Calculated properties

formula; space group; method; result
tetragonal MnMgK2F6; P4/mmm; r²SCAN+U; "unit cell volume 136.7 Å³; number of formula units Z 1"
orthorhombic Co5Fe3B4; Amm2; PET-OMat-S (machine-learned potential); "unit-cell volume (24 atoms) 211.0 Å³; volume per atom 8.791 Å³"
tetragonal Mn3Ti5; P4/mmm; PET-OMat-S (machine-learned potential); "unit cell volume (8 atoms) 114.3 Å³; volume per atom 14.29 Å³"
trigonal NbTaSc; P3m1; PBEsol; "unit cell volume (Z = 1) 56.34 Å³; volume per atom 18.78 Å³"
orthorhombic Y3O4Cl; Cmcm; r2SCAN; unit cell volume (32 atoms) 542.7 Å³
tetragonal Pb2CdSeTe2; I-4m2; LDA; "unit-cell volume (12 atoms) 458.4 Å³; volume per atom 38.20 Å³"
trigonal SnTiScN; P-3m1; PBEsol; cell volume (Z = 2) 122.3 Å³
HZO; P21/m; PBEsol; "unit cell volume (12 atoms) 131.3 Å³; volume per atom 10.94 Å³"
BiCuOS; P4/nmm; r2SCAN; "volume of the unit cell 128.4 Å³; number of atoms in the cell 8; volume per atom 16.05 Å³"
monoclinic SnPbK2GeS4; Cm; r2SCAN; "unit cell volume 486.4 Å³; number of atoms in the cell 18"
tetragonal TiScO; P4/nmm; SevenNet-0 (machine-learned potential); unit-cell volume (Z = 2) 82.18 Å³
Ti3Ga; I4/mmm; PBEsol; "volume of the unit cell 125.7 Å³; number of atoms in the cell 8"
orthorhombic Al2Ga2P3As; Pmm2; r2SCAN; "conventional cell volume 167.9 Å³; number of formula units Z 1"
AlB2-type niobium diboride; P6/mmm; r2SCAN; "volume of the conventional unit cell 27.68 Å³; number of formula units Z 1; volume per atom 9.226 Å³"
Cs2La3YCl14; Cmcm; r²SCAN+rVV10; cell volume V (Z = 4) 2334 Å³
Pm2ScRhO6; P21/c; r2SCAN; "conventional cell volume (20 atoms) 247.4 Å³; volume per atom 12.37 Å³"